formula & space group & case & functional & remark & S at carrier concentration 1e+18 cm⁻³ and T = 600 K [μV/K] & S at carrier concentration 1e+19 cm⁻³ and T = 600 K [μV/K] & S at carrier concentration 1e+20 cm⁻³ and T = 600 K [μV/K] & S at carrier concentration 1e+21 cm⁻³ and T = 600 K [μV/K] \\
\hline
Li$_{3}$Ba$_{2}$TaN$_{4}$ & C2/c & holes in the valence band & HSE06 + SOC & - & 789 & 591 & 392 & 194 \\
GeAs2 & Pbam & electrons & r2SCAN + SOC & The undoped crystal's own electrons and holes change the coefficient by 10 μV/K or more up to 10¹⁸ per cm³ at 900 K, and the second set's often at heavier doping and lower temperature too. Those values hang on the gap, and on giving electrons and holes the same relaxation time. r2SCAN usually makes a gap too narrow. HSE06 gives these bands a gap of 1.24 eV & -546 & -355 & -198 & -83 \\